First-principles data

Q: What does rVV10 give for GeSbTe₃ in P2₁/m?
A: The unit cell volume is 315.8 Å³ and the number of formula units Z is 2.

Q: What does LDA give for Co₃Ga₂Ge in Cmmm?
A: The unit cell volume is 135.5 Å³ and the number of atoms in the cell is 12.

Q: What does r2SCAN give for CoGeTa in P4/nmm?
A: The unit cell volume (Z = 2) is 83.76 Å³.

Q: What does r²SCAN+U give for CrLi₂MnO₄ in C2/m?
A: The unit cell volume is 144.3 Å³, the number of formula units Z is 2 and the volume per atom is 9.020 Å³.

Q: What does r²SCAN+rVV10 give for Cu3TaTe4 in P-43m?
A: The unit cell volume is 205.4 Å³ and the number of formula units Z is 1.

Task: estimate the PET-MAD-S 1.6 (machine-learned potential) result for chalcopyrite As₂SiZn.
Answer: unit cell volume (Z = 4) 344.1 Å³

Task: estimate the r²SCAN+D3(BJ) result for ordered GeS₀.₅Se₁.₅ in Pm.
Answer: unit cell volume 132.8 Å³, number of atoms in the cell 6 and volume per atom 22.13 Å³

Q: What does r2SCAN give for Cl₂LiO₄Sb₃ in Amm2?
A: The unit cell volume is 330.7 Å³ and the number of atoms in the cell is 20.

Task: estimate the r2SCAN result for Al₆Li₂Pt₃ in P-3m1.
Answer: unit cell volume 162.6 Å³, number of formula units Z 1 and volume per atom 14.78 Å³

Task: estimate the PBEsol result for ordered NiMo₀.₇₅W₀.₂₅S₄ in C2.
Answer: unit cell volume (48 atoms) 757.1 Å³

Task: estimate the HSE06 result for AuGa₂Ti in P4/mmm.
Answer: unit cell volume (Z = 1) 63.72 Å³

Q: What does r2SCAN give for PdSe2 in Pa-3?
A: The unit cell volume is 242.6 Å³ and the number of atoms in the cell is 12.